Computed values

| crystal | symmetry | system | theory | remark | result |
|---|---|---|---|---|---|
| Zr4SiC2 | Cmcm | - | r²SCAN | - | shear modulus μ 103 GPa; modulus of elasticity 256 GPa |
| Pd2InAl | P4/mmm | - | PBEsol | - | lowest zone-center optical phonon frequency (negative if imaginary) 89.14 cm-1; phonon-limited basal-plane resistivity at 300 K 8.760 μΩ·cm; phonon-limited resistivity along the c axis at 300 K 9.724 μΩ·cm; electron-phonon coupling parameter 0.391; electronic mean free path at T = 300 K 11.80 nm |
| K-phase YSiO2N | C2/c | Al on Si's site, site 8f at 0.2 0.21 0.12 | HSE06 | By its imaginary polar vibration the perfect crystal would distort at 0 K, and these numbers are for the undistorted form | acceptor ionization energy (0/-) 0.91 eV; (0/-) CTL below the CBM 4.85 eV |
| amorphous Si–Sc–O (27.9 at.% Si, 6.5 at.% Sc and 65.6 at.% O) | - | - | a learned potential | - | ρ_mass 2.391 g/cc; number of atoms per unit volume 67.716 atoms/nm³; average cation coordination 4.236 |
| Ag2Al2Te3Se | C2 | electron carriers | HSE06+SOC | - | peak thermoelectric power factor per relaxation time at 600 K for a thermopower magnitude of 100 μV/K or more 4.2 ×10¹⁰ W/(m K² s); peak thermoelectric power factor per relaxation time at 900 K for a thermopower magnitude of 100 μV/K or more 8.7 ×10¹⁰ W/(m K² s) |
| NiCoO2 | R-3m | +3.6% biaxial strain in the (0001) plane, other dimensions held | r²SCAN | - | lowest zone-center optical phonon frequency (negative if imaginary) 192.7 cm-1 |
| La5In2Si | Pbam | - | r²SCAN | - | energy width ΔE of the hyperbolic window 0.00 eV; absorptive part ε2 of the interband dielectric function averaged from 800 to 2500 nm 39 |
| La6Mg2CO | Fm-3m | - | r²SCAN | - | Fermi-level DOS projected onto La 5d orbitals (per eV per La atom) 1.15; Fermi-level DOS projected onto La 4f orbitals (per eV per La atom) 0.078; Fermi-level DOS projected onto C 2p orbitals (per eV per C atom) 0.11; Fermi-level DOS projected onto O 2p orbitals (per eV per O atom) 0.024 |
| BaPdS2 | Cmcm | - | r²SCAN | - | magnetic moment per atom 0.00 μB per atom |
| TiFeCoGa | F-43m | electron carriers | HSE06+SOC | - | Seebeck coefficient at 900 K and a carrier concentration of 1e+19 cm⁻³ -626 μV/K; Seebeck coefficient at 900 K and a carrier concentration of 1e+20 cm⁻³ -449 μV/K; Seebeck coefficient at 900 K and a carrier concentration of 1e+21 cm⁻³ -256 μV/K |
| amorphous Sb23Te77 | - | - | r²SCAN+rVV10 | a learned potential made the glass; this method failed its lab check; its conductivities tend to be low | kAF (T = 300 K) 0.161 W m-1 K-1; thermal diffusivity (300 K) 0.141 mm²/s |
| MgZn7O8 | P3m1 | -1.5% biaxial strain in the (0001) plane | PBEsol | - | computed minimum vertical band gap 0.970 eV |
| LuCo4B4 | P42/nmc | - | r²SCAN | - | number of 5d electrons per lutetium atom in filled states 2.2; EF-referenced center of mass of the occupied Lu 5d partial DOS -4.07 eV; number of 4f electrons per lutetium atom in filled states 14; EF-referenced center of mass of the occupied Lu 4f partial DOS -4.32 eV; number of 3d electrons per cobalt atom in filled states 7.8; EF-referenced center of mass of the occupied Co 3d partial DOS -2.50 eV |
| La2Al3Si4 | Cmce | - | r²SCAN | - | unscreened Drude plasma energy 3.20 eV; minimum Drude plasma frequency over polarization directions 1.97 eV; lowest-energy plasmon 14.67 eV; −ε1/ε2 at 633 nm 0.02; solar absorptance of an opaque sample 37 %; visible transmittance T_vis at a film thickness of 10 nm 14 % |
| monoclinic yttrium oxide hydroxide | - | - | r²SCAN | - | enthalpy of formation -2.87 eV/atom |
| 1T-HfS2 | P-3m1 | Nb on Hf's site | HSE06 | - | emission FWHM at 300 K for hole capture in charge state 0 0.33 eV |
| ScV2O4 | I41/amd | - | r²SCAN+U | - | mass per unit volume 4.41 g/cc |
| (001) Ti5MnIr6 surface | P2/m | 6.6 Å film | MACE-MPA-0 (machine-learned potential) | not the ground state | γ_surf 2.10 J m-2 |
| Cu2HgSiTe3S | Cm | Te vacancy, site 2a at 0.64 0 0.19 | r²SCAN+rVV10 with HSE06 band edges | - | E_ZPL (hole capture, initial charge -1) 0.57 eV; relaxation energy E_rel (hole capture, initial charge -1) 0.13 eV; avg. phonon energy (h⁺ capture at q = -1) 19 meV; ΔEb (classical, nonradiative hole capture, q = -1) 0.36 eV; PL peak position for radiative hole capture by the -1 charge state 0.44 eV; emission FWHM at 300 K for hole capture in charge state -1 0.20 eV |
| Pd2Au8Ag | C2/m | - | r²SCAN+SOC | doubtful: it includes the strain energy of another functional's geometry | enthalpy of formation -0.09 eV/atom |
| LiCuSb | P4/nmm | - | r²SCAN | - | magnetic moment per atom 0.00 μB per atom |
| HfC(100) deposited on Hf2Si(001) | - | - | r²SCAN+rVV10 | - | work per unit area to separate the interface into two free surfaces 3.63 J m-2; shortest film–substrate distance 2.30 Å; work function difference (HfC minus Hf2Si) -0.126 eV |
| Ca3FeN3 | P63/m | - | r²SCAN | - | electric field gradient Vzz at N 1.11 ×10²¹ V/m²; ηQ(N) 0.85; absolute value of eQV_zz/h at the nitrogen nucleus 0.548 MHz; highest zero-field quadrupole resonance frequency of the N nuclei 0.526 MHz |
| AgBi3S6 | P-1 | -1.6% uniaxial strain along [010] | PBEsol | - | lowest zone-center optical phonon frequency (negative if imaginary) 30.90 cm-1 |